r2SCAN run on ordered Zr1.5Ti0.5Bi(001) slab (space group No. 71), Zr termination above Bi finished: work function φ = 3.2 eV
r2SCAN+rVV10 run on SrAl2Se4 (space group Cccm) finished: stiffness coefficient c44 = 15.3 GPa, stiffness coefficient c55 = 22.3 GPa, stiffness coefficient c66 = 26.6 GPa